DFT results

Crystal & Symmetry & Theory & Result \\
\hline
Rh$_{4}$GaAlSn$_{2}$ & Pmmm, No. 47 & HSE06 hybrid DFT & unit cell volume 120.7 Å³; number of atoms in the cell 8; volume per atom 15.09 Å³ \\
BiFeO3 & R3m & SevenNet-l3i5 (machine-learned potential) & unit cell volume (hexagonal axes) 201.1 Å³; number of atoms in the cell 15 \\
PbGa$_{2}$Te$_{4}$ & I-4m2, No. 119 & DFT (PBE) & unit cell volume (Z = 2) 441.2 Å³; volume per atom 31.52 Å³ \\
GaBAl$_{2}$As$_{2}$Sb$_{2}$ & Cm, No. 8 & DFT-LDA & unit cell volume 363.1 Å³; number of atoms in the cell 16 \\
HfTa$_{3}$C$_{2}$ & P-3m1, No. 164 & r2SCAN meta-GGA & unit cell volume 172.3 Å³; number of formula units Z 2; volume per atom 14.36 Å³ \\
ErNi4In & F-43m & r2SCAN meta-GGA & unit cell volume 335.3 Å³; number of atoms in the cell 24; volume per atom 13.97 Å³ \\
Tl2NpI2Cl4 & C2/m & r2SCAN+rVV10 & unit cell volume (18 atoms) 603.2 Å³ \\
Hg$_{4}$MgZnSeTe$_{5}$ & Cm, No. 8 & DFT (PBEsol) & unit cell volume 768.8 Å³; number of atoms in the cell 24; volume per atom 32.03 Å³ \\
DyHf$_{15}$C$_{16}$ & Im-3m, No. 229 & r2SCAN meta-GGA & unit cell volume (64 atoms) 811.5 Å³ \\
Y$_{2}$RuZn$_{3}$ & Cmcm, No. 63 & r2SCAN meta-GGA & unit cell volume (Z = 4) 435.1 Å³ \\
β-strontium carbodiimide & - & DFT-LDA & unit cell volume (hexagonal axes, 12 atoms) 195.4 Å³ \\
potassium metatantalate (KTaO$_{3}$) & Pm-3m, No. 221 & vdW-DF-C09 & unit cell volume (Z = 1) 63.36 Å³ \\
FeCoPt & Pnma & DFT (PBEsol) & unit cell volume (Z = 4) 149.1 Å³ \\
MgBi2HfO6 & R3 & SevenNet-0 (machine-learned potential) & unit cell volume (hexagonal axes, 30 atoms) 413.2 Å³ \\
nickel(II) hexachlorostannate(IV) (NiSnCl$_{6}$) & R-3, No. 148 & optB88-vdW & unit cell volume (hexagonal axes, Z = 3) 538.7 Å³ \\
TiIr$_{7}$ & Fm-3m, No. 225 & r2SCAN meta-GGA & unit cell volume 455.0 Å³; number of atoms in the cell 32 \\